Compound; Symmetry; Functional; Remark; Result
InSi6Te8; R-3; r2SCAN+rVV10; -; magnetic moment 0.00 μB/formula unit
B2 TiCo; Pm-3m; PW91; -; magnetic moment 0.85 μB/formula unit
Ca7AgMg16F48; C2/m; r2SCAN0; the magnetic order is undecided; total magnetic moment 1.00 μB per formula unit
Mn2FeSi; I4/mmm; MGGAC; -; net magnetic moment 6.32 μB/formula unit
Ga5Cr3O12; I213; r2SCAN+U; -; net magnetic moment per formula unit 9.0 μB
SrNiCo2O6; P-31m; r2SCAN+U; -; net moment per formula unit 0.00 μB
Sc5HfN4; C2/m; r2SCAN+rVV10; -; total magnetic moment 0.00 μB/formula unit
1T-FeCl2; P-3m1; r2SCAN+rVV10; other calculations of this phase find no net moment; magnetic moment 4.00 μB per formula unit